Simulation summary

YNaS2 (R-3m) by GGA-PBEsol -> softest optical mode frequency at q = 0 (negative if unstable) 128.3 cm-1, isotropically averaged linear thermal expansion coefficient (TEC) at 300 K 17.10 ×10⁻⁶ K⁻¹, CTE perpendicular to c at 300 K 12.41 ×10⁻⁶ K⁻¹, αc at 300 K 26.46 ×10⁻⁶ K⁻¹, Grüneisen parameter at 300 K 1.393, heat capacity Cp at 300 K 94.76 J/(mol K)
ZnPdF6 (R-3) by PET-OMAD-S (machine-learned potential) -> softest optical mode frequency at q = 0 (negative if unstable) 131.7 cm-1, isotropically averaged linear thermal expansion coefficient (TEC) at 300 K 21.91 ×10⁻⁶ K⁻¹, Grüneisen parameter at 300 K 0.757, heat capacity Cp at 300 K 168.00 J/(mol K), entropy (298.15 K) 189.20 J/(mol K)
Al3Ag (P4/mmm) by GGA-PBEsol -> softest optical mode frequency at q = 0 (negative if unstable) 76.69 cm-1, isotropically averaged linear thermal expansion coefficient (TEC) at 300 K 18.98 ×10⁻⁶ K⁻¹, CTE perpendicular to c at 300 K 19.82 ×10⁻⁶ K⁻¹, αc at 300 K 17.30 ×10⁻⁶ K⁻¹, Grüneisen parameter at 300 K 2.207, heat capacity Cp at 300 K 97.40 J/(mol K)
iron pyrite (FeS2), at 10 GPa by GGA-PBEsol -> softest optical mode frequency at q = 0 (negative if unstable) 233.8 cm-1, isotropically averaged linear thermal expansion coefficient (TEC) at 300 K 5.452 ×10⁻⁶ K⁻¹, Grüneisen parameter at 300 K 1.398, heat capacity Cp at 300 K 58.62 J/(mol K), entropy (298.15 K) 45.60 J/(mol K); vs lab value: FeS2 (Pa-3) at ambient pressure: Grüneisen parameter 1.5 (at normal volume (V/V0 = 1)); FeS2 (pyrite, Pa-3) at ambient pressure: linear thermal expansion coefficient 9.25 10⁻⁶/K, heat capacity 62.2 J/(mol K) (298 K), standard entropy 53 J/(mol K) (298 K)